{"formula": "TiPtSi", "sg": "P6₃mc", "xc": "PBEsol", "lowest zone-centre optic mode frequency (negative when imaginary) [1/cm]": 96.08, "basal-plane ρe-ph at 300 K [μΩ-cm]": 41.53, "c-axis resistivity due to electron-phonon scattering at 300 K [μΩ-cm]": 80.21, "electron-phonon coupling constant λ": 0.277, "conduction-electron mean free path at 300 K [nm]": 12.69}
{"formula": "Cs₂MoF₅", "sg": "P4/mmm", "case": "+0.75% biaxial strain in the (001) plane", "xc": "PET-OMat-S (machine-learned potential)", "remark": "not the ground state", "lowest zone-centre optic mode frequency (negative when imaginary) [1/cm]": 33.69}
{"formula": "CsAu3S2", "sg": "P-3m1", "xc": "r2SCAN", "lowest zone-centre optic mode frequency (negative when imaginary) [1/cm]": 41.77}
{"formula": "CdInAlSe₃Te", "sg": "P1", "xc": "PBEsol", "lowest zone-centre optic mode frequency (negative when imaginary) [1/cm]": 53.52}
{"formula": "pyrite-type SiN₂", "xc": "PBEsol", "lowest zone-centre optic mode frequency (negative when imaginary) [1/cm]": 401.9, "ε∞ (isotropic average)": 5.582, "static refractive index n(0) averaged over directions": 2.363, "double refraction (ne − no)": 0.000}
{"formula": "rubidium hexachloroplumbate(IV)", "sg": "P3̄m1", "case": "on the lattice of Cs2PbCl6", "xc": "PET-OMat-S (machine-learned potential)", "lowest zone-centre optic mode frequency (negative when imaginary) [1/cm]": -30.79}
{"formula": "Ti₂ZnGe₃", "sg": "Amm2", "xc": "HSE06", "lowest zone-centre optic mode frequency (negative when imaginary) [1/cm]": 88.69}
{"formula": "Ta₄Au", "sg": "I4/m", "case": "+2% biaxial strain in the (110) plane", "xc": "PET-OMAD-S (machine-learned potential)", "lowest zone-centre optic mode frequency (negative when imaginary) [1/cm]": 89.20}
{"formula": "Ag₂ZnSiO₄", "sg": "Pc", "case": "+3% biaxial strain in the (001) plane, other dimensions held", "xc": "PBEsol", "lowest zone-centre optic mode frequency (negative when imaginary) [1/cm]": 35.00}
{"formula": "Hf₂NbPt", "sg": "Fm3̄m", "xc": "MACE-MPA-0 (machine-learned potential)", "lowest zone-centre optic mode frequency (negative when imaginary) [1/cm]": 100.4}
{"formula": "CsAgAsCl₆", "sg": "C2", "case": "+1% uniaxial strain along [001]", "xc": "PBEsol", "lowest zone-centre optic mode frequency (negative when imaginary) [1/cm]": 26.40}
{"formula": "D03 triiron silicide", "case": "-3.6% uniaxial strain along [110]", "xc": "MACE-MPA-0 (machine-learned potential)", "lowest zone-centre optic mode frequency (negative when imaginary) [1/cm]": 191.6}